Calculated properties

1. CaRh3As2 (C2/m, #12): r²SCAN plasma frequency 2.43 eV, √⟨v_F²⟩ 3.18 ×10⁵ m/s, bulk resistivity × electron mean free path 27.9 ×10⁻¹⁶ Ω m², lowest plasma frequency ωp 1.25 eV, maximum plasma energy ħω_p 3.20 eV, ρλ product along the best axis 15.6 ×10⁻¹⁶ Ω m²
2. Pd4Zn (Fdd2): r²SCAN plasma frequency 2.89 eV, √⟨v_F²⟩ 2.08 ×10⁵ m/s, bulk resistivity × electron mean free path 14.9 ×10⁻¹⁶ Ω m², lowest plasma frequency ωp 2.72 eV, maximum plasma energy ħω_p 3.14 eV, ρλ product along the best axis 13.5 ×10⁻¹⁶ Ω m²
3. Hf4Zn2CN (P-3m1, #164): r²SCAN plasma frequency 4.17 eV, √⟨v_F²⟩ 4.83 ×10⁵ m/s, bulk resistivity × electron mean free path 14.5 ×10⁻¹⁶ Ω m², lowest plasma frequency ωp 1.83 eV, maximum plasma energy ħω_p 4.94 eV, ρλ product along the best axis 10.6 ×10⁻¹⁶ Ω m²
4. Sc3Mg2Pt3 (P6_3/mcm, #193): r²SCAN plasma frequency 3.08 eV, √⟨v_F²⟩ 3.16 ×10⁵ m/s, bulk resistivity × electron mean free path 18.2 ×10⁻¹⁶ Ω m², lowest plasma frequency ωp 3.01 eV, maximum plasma energy ħω_p 3.12 eV, ρλ product along the best axis 17.7 ×10⁻¹⁶ Ω m²